compound & symmetry & system & theory & result \\
\hline
NH$_6$VP$_2$O$_6$ & #36 & - & HSE06 & calculated least direct gap 3.29 eV \\
MgS & F-43m & Cu on Mg's site & the study of a defect (r2SCAN, along one configuration coordinate) & width of the defect's emission band at half its height, at 300 K 0.36 eV; defect's Huang-Rhys factor 8.9 \\
Ti6AlAs2 & P-62m & - & r²SCAN & mean Bader charge (Ti) 0.94 e; mean Bader charge (Al) -1.78 e; mean Bader charge (As) -1.94 e \\
WNbBa$_2$N$_5$ & #36 & (010) surface, a half-occupied layer of N termination above N and W & r²SCAN & filled surface states above valence top 0.17 eV; empty surface states below conduction bottom 0.16 eV; tensile surface stress averaged over directions 0.4 N/m \\
SnTiCa$_2$Si$_2$O$_{10}$ & #2 & - & r²SCAN & bulk over shear modulus 1.90; longitudinal sound speed 7.33 km/s; transverse sound speed 4.08 km/s; mean sound speed 4.54 km/s; Debye temperature 592 K; minimum lattice thermal conductivity 1.7 W/(m K) \\
InAl7N5As3 & Pm & - & MACE-MPA-0 (machine-learned potential) & volume 15.2 Å³ per atom \\
Pt$_2$EuLaGe$_4$ & #38 & - & r²SCAN & plasma frequency 3.20 eV; rms Fermi velocity 3.91 ×10⁵ m/s; resistivity times mean free path 21.2 ×10⁻¹⁶ Ω m²; lowest plasma frequency 2.00 eV; highest plasma frequency 3.78 eV; resistivity times mean free path along best axis 15.8 ×10⁻¹⁶ Ω m² \\
IrLiB & #70 & - & r²SCAN & field gradient Vzz (Li) 0.27 ×10²¹ V/m²; field gradient's asymmetry (Li) 0.20; quadrupole coupling size (Li) 0.259 MHz; highest NQR line (Li) 0.130 MHz; field gradient Vzz (B) -1.21 ×10²¹ V/m²; field gradient's asymmetry (B) 0.95 \\
CuZr$_4$ & #87 & - & r²SCAN & interband ε2 (0.5 eV) 127; interband ε2 (0.75 eV) 63; interband ε2 (1 eV) 38; interband ε2 (1.25 eV) 30; interband ε2 (1.5 eV) 26; interband ε2 (2 eV) 20 \\
gallium tantalate & #65 & at 600 K & r²SCAN & cubic forces at classical thermal displacements percent of harmonic 19; four phonon percent of heat carrying phonons scattering 15; tunnelling percent of conductivity 9 \\
Y$_4$Ge$_3$ & #220 & - & r²SCAN & magnetic moment 0.00 μB per atom \\
La$_4$SiTe$_3$ & #13 & - & HSE06 & calculated band gap 0.00 eV \\
Fe4GaAl3 & P4/mmm & - & r²SCAN & magnetic moment 0.00 μB per atom \\
AcY$_2$K$_3$Se$_6$ & #12 & - & r2SCAN+rVV10 & electrons per atom (filled shells, Se 4p) 4.9; band centre from the valence band top (filled shells, Se 4p) -1.30 eV \\
lithium nitride & #221 & - & PBEsol & lowest optical phonon at the zone centre (negative if imaginary) 251.1 cm⁻¹ \\
MoWV$_3$ & #12 & - & r²SCAN & states at the Fermi level 1.01 per eV per atom \\
CsCrTiF6 & C2 & - & r2SCAN+U shifted to the HSE06 gap & refractive index at 589 nm (at 9° from a) 1.53; refractive index at 589 nm (along b) 1.58; refractive index at 589 nm (nearly perpendicular to the ab plane) 1.59 \\
AuCuBa$_4$ & #14 & - & r²SCAN & states at the Fermi level per eV per atom of its element (Ba 5d) 0.91; states at the Fermi level per eV per atom of its element (Cu 3d) 0.029; states at the Fermi level per eV per atom of its element (Au 5d) 0.025 \\
Y3ScBi4O12 & Pm & - & mTASK & hole mass (harmonic mean over directions) 1.421 m_e \\
FeCr$_2$Ge & #40 & - & r²SCAN & volume 13.2 Å³ per atom \\
SnRh$_2$Y & #194 & (10$\bar{1}$0) surface, 7.7 Å film & r²SCAN & surface energy 1.71 J/m² \\
Cu2B2SeS3 & C2 & Se on S's site, site 4c at 0.25 0.77 0.31, in the growth that favours it most & r2SCAN with HSE06 band edges & formation energy with Fermi level at valence band top (charge 0) 0.16 eV; formation energy with Fermi level at valence band top (charge -1) 3.25 eV; formation energy with Fermi level at valence band top (charge -2) 5.71 eV \\
Ca5Ir19P12 & P-62m & - & r²SCAN & nearest neighbours (Ir–P) 2.26 Å; nearest neighbours (Ca–P) 2.94 Å \\
Pd2Se3 & C2/m & - & r²SCAN & plasma frequency 2.72 eV; rms Fermi velocity 4.23 ×10⁵ m/s; resistivity times mean free path 30.6 ×10⁻¹⁶ Ω m²; lowest plasma frequency 2.45 eV; highest plasma frequency 3.17 eV; resistivity times mean free path along best axis 23.6 ×10⁻¹⁶ Ω m² \\